{"compound": "AlB2N2P", "space_group": "Imm2, no. 44", "method": "MACE-MPA-0 (machine-learned potential)", "unit cell volume (12 atoms) [Å³]": 111.6}
{"compound": "AgCSc2", "space_group": "R-3m, no. 166", "method": "r2SCAN", "cell volume (hexagonal axes) [Å³]": 205.3, "number of formula units Z": 3, "volume per atom [Å³]": 17.11}